Calculated properties

Ti-Co compound TiCo [No. 62], (100) face, 5.2 Å film by PBEsol+DMFT => electronic specific heat coefficient 2.718 mJ/(mol K²)
Ru-Co-Pt-Al compound Ru2CoPt4Al [No. 123], on the lattice of Ru2CoPt4Cu by PBEsol+DMFT => electronic specific heat coefficient 48.480 mJ/(mol K²)
chromium arsenide CrAs2 [No. 12] by PBEsol+DMFT => electronic specific heat coefficient 4.677 mJ/(mol K²)
yttrium iron germanide YFe2Ge2 [No. 139] by PBEsol+DMFT => electronic specific heat coefficient 20.670 mJ/(mol K²); vs experimental value: Sommerfeld coefficient 100 mJ/(mol K²) (ThCr2Si2 type, heat capacity)
Co5SbTe2 [No. 139] by PBEsol+DMFT => electronic specific heat coefficient 97.20 mJ/(mol K²)
zirconium molybdenum nitride Zr4MoN5 [No. 166] by PBEsol+DMFT => electronic specific heat coefficient 11.69 mJ/(mol K²)
strontium rhodium oxide SrRh2O6 [No. 162] by PBEsol+DMFT => electronic specific heat coefficient 37.422 mJ/(mol K²)
VSTe [No. 24], on the lattice of SnSTe by PBEsol+DMFT => electronic specific heat coefficient 56.49 mJ/(mol K²)
LaYCo2Bi4 [P4mm], 1 + 1 superlattice by PBEsol+DMFT => electronic specific heat coefficient 53.008 mJ/(mol K²)
cobalt titanium selenide CoTi2Se4 [No. 12] by PBEsol+DMFT => electronic specific heat coefficient 27.454 mJ/(mol K²)
Mn-Co compound Mn8Co [No. 139] by PBEsol+DMFT (remark: not the ground state) => electronic specific heat coefficient 63.801 mJ/(mol K²)
L12 VIr3 by PBEsol+DMFT => electronic specific heat coefficient 5.328 mJ/(mol K²)
ruthenium niobium oxide RuNbO4 [No. 113], (001) face, 11.5 Å film by PBEsol+DMFT => electronic specific heat coefficient 12.624 mJ/(mol K²)
Cr-Ni compound CrNi3 [No. 47] by PBEsol+DMFT => electronic specific heat coefficient 25.336 mJ/(mol K²)
titanium molybdenum carbide TiMoC [No. 160], (11-20) face, 6.0 Å film by PBEsol+DMFT => electronic specific heat coefficient 7.638 mJ/(mol K²)
Mn4GaIn [Cmmm] by PBEsol+DMFT => electronic specific heat coefficient 29.664 mJ/(mol K²)
Cr4Al3 [I4/mmm], +1.6% biaxial strain in the (001) plane by PBEsol+DMFT => electronic specific heat coefficient 33.005 mJ/(mol K²)
B19 TiPt by PBEsol+DMFT => electronic specific heat coefficient 5.690 mJ/(mol K²)
Pd-Zn-Ag compound Pd4ZnAg2 [No. 71], on the lattice of Pd4Ag2Hg by PBEsol+DMFT => electronic specific heat coefficient 7.252 mJ/(mol K²)
barium ruthenium rhodium germanide Ba2RuRhGe2 [No. 115], -0.5% uniaxial strain along [100] by PBEsol+DMFT => electronic specific heat coefficient 8.640 mJ/(mol K²)
Ni-Zn-Ga compound NiZn2Ga [No. 194] by PBEsol+DMFT => electronic specific heat coefficient 2.604 mJ/(mol K²)
Sc-Co-In compound Sc3CoIn2 [No. 123], at 15 GPa by PBEsol+DMFT => electronic specific heat coefficient 12.720 mJ/(mol K²)
barium iridium copper oxide Ba2IrCuO6 [No. 87], +3% biaxial strain in the (100) plane by PBEsol+DMFT => electronic specific heat coefficient 59.71 mJ/(mol K²)
CuPSe [Pmn21] by PBEsol+DMFT => electronic specific heat coefficient 2.466 mJ/(mol K²)